Simulation summary

formula & space group & method & remark & magnetic moment [μB/formula unit] \\
\hline
MnFeSi & Cm & v2-sregTM & - & 0.00 \\
HgMn$_{6}$O$_{13}$ & P-1 & r²SCAN+U & the magnetic order is undecided & 6.0 \\
Li$_{2}$NiOF$_{2}$ & P4/nmm & PBE+U & - & 0.00 \\
MgMn$_{2}$PbO$_{6}$ & R3 & PBEsol & another spin order may be lower & 6.0 \\
CaGd$_{2}$Se$_{4}$ & Fd-3m & r2SCAN & - & 0.00 \\
Mo2Ni21B6 & Fm-3m & r2SCAN & the magnetic order is undecided & 0.57 \\
TaW$_{5}$B$_{2}$H & Amm2 & r2SCAN & - & 0.00 \\
KYH$_{4}$ & R-3m & r2SCAN & - & 0.00 \\
Sc$_{2}$WO$_{6}$ & P2$_{1}$2$_{1}$2$_{1}$ & PBEsol & - & 0.00 \\
Cs2PuBr5Cl & Cm & HSE06+SOC & other calculations of this phase find no net moment & 3.60 \\
M-type HoTaO$_{4}$ & - & r2SCAN & 4f moments left out & 0.00 \\
TaCoSi & Pnma & r2SCAN & - & 0.00 \\
K$_{6}$(O$_{2}$)Br$_{4}$ & R-3c & r²SCAN+rVV10 & - & 0.00 \\
LiUFe4Sb4 & Cmmm & optB88-vdW & another spin order may be lower & 11.35 \\
monoclinic Li$_{3}$Fe$_{2}$(PO$_{4}$)$_{3}$ & - & r²SCAN+U & - & 0.00 \\
TiV3O6 & R3 & SOGGA & other calculations of this phase find no net moment & 3.43 \\
BiPt$_{2}$O$_{4}$ & I4$_{1}$/a & r2SCAN & - & 0.00 \\
TeSe$_{4}$ & Cc & r²SCAN+D4 & - & 0.00 \\
AcHfIrO$_{6}$ & P312 & r2SCAN & - & 0.00 \\
B1 CrN & - & PBEsol & not the ground state & 1.84 \\
Li$_{2}$Sn$_{2}$Se$_{3}$ & R-3m & r²SCAN+rVV10 & - & 0.00 \\
GdNi & Cmcm & B3LYP & - & 7.29 \\
CaIn$_{2}$S$_{4}$ & P3m1 & r2SCAN & - & 0.00 \\
Ba$_{2}$Mg$_{4}$Cu$_{11}$ & P-3m1 & PBEsol & - & 0.00 \\